{"compound": "Ca2LaGeS4Cl3", "space_group": "Cmc21", "method": "r2SCAN", "electric field gradient Vzz at Ca [×10²¹ V/m²]": -1.34, "ηQ(Ca)": 0.58, "size of the Ca NMR quadrupolar coupling CQ [MHz]": 1.32, "highest Ca NQR frequency [MHz]": 0.273, "electric field gradient Vzz at La [×10²¹ V/m²]": -7.48, "ηQ(La)": 0.13}
{"compound": "(Cl3)(AsF6)", "space_group": "P21/c", "method": "r2SCAN+rVV10", "electric field gradient Vzz at As [×10²¹ V/m²]": -0.63, "ηQ(As)": 0.82, "size of the As NMR quadrupolar coupling CQ [MHz]": 4.74, "highest As NQR frequency [MHz]": 2.62}
{"compound": "Sc2Cu2Ag intermetallic", "space_group": "P4/mbm", "method": "r2SCAN", "electric field gradient Vzz at Sc [×10²¹ V/m²]": 1.87, "ηQ(Sc)": 1, "size of the Sc NMR quadrupolar coupling CQ [MHz]": 9.95, "highest Sc NQR frequency [MHz]": 1.90, "electric field gradient Vzz at Cu [×10²¹ V/m²]": 4.64, "ηQ(Cu)": 0.27}
{"compound": "strontium platinum indium germanide (SrPt2InGe)", "space_group": "P21/m", "method": "r2SCAN", "electric field gradient Vzz at Sr [×10²¹ V/m²]": 2.79, "ηQ(Sr)": 0.42, "size of the Sr NMR quadrupolar coupling CQ [MHz]": 20.6, "highest Sr NQR frequency [MHz]": 3.38, "electric field gradient Vzz at In [×10²¹ V/m²]": -3.53, "ηQ(In)": 0.46}
{"compound": "cubic double perovskite Ba2GdRuO6", "method": "r2SCAN", "electric field gradient Vzz at O [×10²¹ V/m²]": 4.99, "ηQ(O)": 0.00, "size of the O NMR quadrupolar coupling CQ [MHz]": 3.09, "highest O NQR frequency [MHz]": 0.927}
{"compound": "Ta6W intermetallic", "space_group": "C2/m", "method": "r2SCAN", "electric field gradient Vzz at W [×10²¹ V/m²]": 2.97, "ηQ(W)": 0.85}
{"compound": "europium iridium boride (EuIr4B4)", "space_group": "P42/n", "method": "r2SCAN", "electric field gradient Vzz at Eu [×10²¹ V/m²]": 11.9, "ηQ(Eu)": 0.01, "size of the Eu NMR quadrupolar coupling CQ [MHz]": 259, "highest Eu NQR frequency [MHz]": 77.8, "electric field gradient Vzz at B [×10²¹ V/m²]": 1.39, "ηQ(B)": 0.68}
{"compound": "Hf2CuZn3 intermetallic", "space_group": "Pmm2", "method": "r2SCAN", "electric field gradient Vzz at Cu [×10²¹ V/m²]": 5.63, "ηQ(Cu)": 0.04, "size of the Cu NMR quadrupolar coupling CQ [MHz]": 30.0, "highest Cu NQR frequency [MHz]": 15.0}
{"compound": "(TeCl3)(AsF6)", "space_group": "P21/c", "method": "r2SCAN+rVV10", "electric field gradient Vzz at As [×10²¹ V/m²]": -4.23, "ηQ(As)": 0.43, "size of the As NMR quadrupolar coupling CQ [MHz]": 31.8, "highest As NQR frequency [MHz]": 16.4, "electric field gradient Vzz at Te [×10²¹ V/m²]": -37.0, "ηQ(Te)": 0.11}
{"compound": "copper iron iodide (CuFeI4)", "space_group": "I-4", "method": "r2SCAN+U+rVV10", "electric field gradient Vzz at I [×10²¹ V/m²]": 28.5, "ηQ(I)": 0.94, "size of the I NMR quadrupolar coupling CQ [MHz]": 474, "highest I NQR frequency [MHz]": 127}
{"compound": "Mg9In4", "space_group": "I4/m", "method": "r2SCAN", "electric field gradient Vzz at In [×10²¹ V/m²]": 3.93, "ηQ(In)": 0.77, "size of the In NMR quadrupolar coupling CQ [MHz]": 73.4, "highest In NQR frequency [MHz]": 11.6}
{"compound": "ScRuAl2 intermetallic", "space_group": "P21/m", "method": "r2SCAN", "electric field gradient Vzz at Sc [×10²¹ V/m²]": -3.62, "ηQ(Sc)": 0.60, "size of the Sc NMR quadrupolar coupling CQ [MHz]": 19.2, "highest Sc NQR frequency [MHz]": 3.96, "electric field gradient Vzz at Ru [×10²¹ V/m²]": -5.78, "ηQ(Ru)": 0.39}
{"compound": "CrFePd14 intermetallic", "space_group": "P4/mmm", "method": "r2SCAN", "electric field gradient Vzz at Cr [×10²¹ V/m²]": 1.28, "ηQ(Cr)": 0.00, "size of the Cr NMR quadrupolar coupling CQ [MHz]": 4.65, "highest Cr NQR frequency [MHz]": 2.33, "electric field gradient Vzz at Fe [×10²¹ V/m²]": -1.57, "ηQ(Fe)": 0.00}
{"compound": "cobalt gallium germanide (Co5Ga4Ge)", "space_group": "P4/mmm", "method": "r2SCAN", "electric field gradient Vzz at Ge [×10²¹ V/m²]": -2.62, "ηQ(Ge)": 0.00, "size of the Ge NMR quadrupolar coupling CQ [MHz]": 12.4, "highest Ge NQR frequency [MHz]": 2.07}
{"compound": "Ca2Ni2Rh intermetallic", "space_group": "Immm", "method": "r2SCAN", "electric field gradient Vzz at Ca [×10²¹ V/m²]": -2.81, "ηQ(Ca)": 0.10, "size of the Ca NMR quadrupolar coupling CQ [MHz]": 2.77, "highest Ca NQR frequency [MHz]": 0.593, "electric field gradient Vzz at Ni [×10²¹ V/m²]": -2.80, "ηQ(Ni)": 0.76}
{"compound": "calcium platinum gallium germanide (Ca2Pt3GaGe4)", "space_group": "P-4m2", "method": "r2SCAN", "electric field gradient Vzz at Ca [×10²¹ V/m²]": 1.27, "ηQ(Ca)": 0.42, "size of the Ca NMR quadrupolar coupling CQ [MHz]": 1.25, "highest Ca NQR frequency [MHz]": 0.263, "electric field gradient Vzz at Ga [×10²¹ V/m²]": -5.32, "ηQ(Ga)": 0.00}
{"compound": "LaAuZn intermetallic", "space_group": "P-6m2", "method": "r2SCAN", "electric field gradient Vzz at La [×10²¹ V/m²]": 1.51, "ηQ(La)": 0.00, "size of the La NMR quadrupolar coupling CQ [MHz]": 7.51, "highest La NQR frequency [MHz]": 1.61, "electric field gradient Vzz at Zn [×10²¹ V/m²]": 9.28, "ηQ(Zn)": 0.00}
{"compound": "UTcNi2 intermetallic", "space_group": "P4/mmm", "method": "r2SCAN", "electric field gradient Vzz at Tc [×10²¹ V/m²]": -13.6, "ηQ(Tc)": 0.00, "size of the Tc NMR quadrupolar coupling CQ [MHz]": 42.6, "highest Tc NQR frequency [MHz]": 7.10, "electric field gradient Vzz at Ni [×10²¹ V/m²]": -4.95, "ηQ(Ni)": 0.24}
{"compound": "BaMgInGa2 intermetallic", "space_group": "I-4m2", "method": "r2SCAN", "electric field gradient Vzz at Ba [×10²¹ V/m²]": 5.63, "ηQ(Ba)": 0.00, "size of the Ba NMR quadrupolar coupling CQ [MHz]": 32.1, "highest Ba NQR frequency [MHz]": 16.1, "electric field gradient Vzz at Mg [×10²¹ V/m²]": -1.19, "ηQ(Mg)": 0.00}
{"compound": "Y6ZnSe2S3", "space_group": "C2/m", "method": "r2SCAN", "electric field gradient Vzz at Zn [×10²¹ V/m²]": 0.47, "ηQ(Zn)": 0.95, "size of the Zn NMR quadrupolar coupling CQ [MHz]": 1.39, "highest Zn NQR frequency [MHz]": 0.370, "electric field gradient Vzz at Se [×10²¹ V/m²]": 2.01, "ηQ(Se)": 0.08}
{"compound": "ScTi2AlC", "space_group": "P4/mmm", "method": "r2SCAN", "electric field gradient Vzz at Sc [×10²¹ V/m²]": -8.75, "ηQ(Sc)": 0.00, "size of the Sc NMR quadrupolar coupling CQ [MHz]": 46.5, "highest Sc NQR frequency [MHz]": 9.97, "electric field gradient Vzz at Ti [×10²¹ V/m²]": -13.1, "ηQ(Ti)": 0.19}
{"compound": "cadmium uranium fluoride (CdUF6)", "space_group": "Fm-3m", "method": "r2SCAN+U", "electric field gradient Vzz at Cd [×10²¹ V/m²]": -0.26, "ηQ(Cd)": 0.00, "electric field gradient Vzz at F [×10²¹ V/m²]": 6.66, "ηQ(F)": 0.07}
{"compound": "barium gallium silicide (Ba3Ga2Si3)", "space_group": "Cmcm", "method": "r2SCAN", "electric field gradient Vzz at Ga [×10²¹ V/m²]": 2.19, "ηQ(Ga)": 0.93, "size of the Ga NMR quadrupolar coupling CQ [MHz]": 9.07, "highest Ga NQR frequency [MHz]": 5.14}
{"compound": "Cd2GeI6", "space_group": "R-3m", "method": "r2SCAN+rVV10", "electric field gradient Vzz at Cd [×10²¹ V/m²]": -0.071, "ηQ(Cd)": 0.00, "electric field gradient Vzz at Ge [×10²¹ V/m²]": 0.40, "ηQ(Ge)": 0.00, "size of the Ge NMR quadrupolar coupling CQ [MHz]": 1.89, "highest Ge NQR frequency [MHz]": 0.315}
{"compound": "rhodium selenide (Rh2Se3)", "space_group": "R-3c", "method": "r2SCAN", "electric field gradient Vzz at Rh [×10²¹ V/m²]": 1.39, "ηQ(Rh)": 0.00, "electric field gradient Vzz at Se [×10²¹ V/m²]": -11.6, "ηQ(Se)": 0.28}
{"compound": "chromium titanium oxide (Cr2TiO8)", "space_group": "C2/c", "method": "r2SCAN+rVV10", "electric field gradient Vzz at Cr [×10²¹ V/m²]": 5.89, "ηQ(Cr)": 0.66, "size of the Cr NMR quadrupolar coupling CQ [MHz]": 21.4, "highest Cr NQR frequency [MHz]": 11.4, "electric field gradient Vzz at Ti [×10²¹ V/m²]": 1.79, "ηQ(Ti)": 0.98}
{"compound": "Ni2Rh5Pt2 intermetallic", "space_group": "C2/m", "method": "r2SCAN", "electric field gradient Vzz at Ni [×10²¹ V/m²]": -0.73, "size of the Ni NMR quadrupolar coupling CQ [MHz]": 2.85, "highest Ni NQR frequency [MHz]": 1.42}
{"compound": "C15H13N3O5SZn", "space_group": "P-1", "method": "r2SCAN+rVV10", "electric field gradient Vzz at Zn [×10²¹ V/m²]": 4.06, "ηQ(Zn)": 0.84, "size of the Zn NMR quadrupolar coupling CQ [MHz]": 12.0, "highest Zn NQR frequency [MHz]": 3.25, "electric field gradient Vzz at S [×10²¹ V/m²]": -3.15, "ηQ(S)": 0.93}
{"compound": "rubidium sodium chromium oxide (RbNa2CrO4)", "space_group": "I-42m", "method": "r2SCAN+U", "electric field gradient Vzz at O [×10²¹ V/m²]": -4.34, "ηQ(O)": 0.80, "size of the O NMR quadrupolar coupling CQ [MHz]": 2.69, "highest O NQR frequency [MHz]": 0.735}
{"compound": "tantalum niobium zinc carbide (Ta4Nb2Zn3C3)", "space_group": "C2/c", "method": "r2SCAN", "electric field gradient Vzz at Nb [×10²¹ V/m²]": 5.75, "ηQ(Nb)": 0.06, "size of the Nb NMR quadrupolar coupling CQ [MHz]": 44.5, "highest Nb NQR frequency [MHz]": 7.41}
{"compound": "Ag3Sc2GeSe6", "space_group": "C2/m", "method": "r2SCAN", "electric field gradient Vzz at Sc [×10²¹ V/m²]": 0.43, "ηQ(Sc)": 0.23, "size of the Sc NMR quadrupolar coupling CQ [MHz]": 2.30, "highest Sc NQR frequency [MHz]": 0.490, "electric field gradient Vzz at Ge [×10²¹ V/m²]": -1.03, "ηQ(Ge)": 0.72}
{"compound": "strontium zinc gallium silicide (SrZnGa2Si)", "space_group": "Imm2", "method": "r2SCAN", "electric field gradient Vzz at Sr [×10²¹ V/m²]": 2.18, "ηQ(Sr)": 0.43, "size of the Sr NMR quadrupolar coupling CQ [MHz]": 16.1, "highest Sr NQR frequency [MHz]": 2.64, "electric field gradient Vzz at Zn [×10²¹ V/m²]": -3.29, "ηQ(Zn)": 0.19}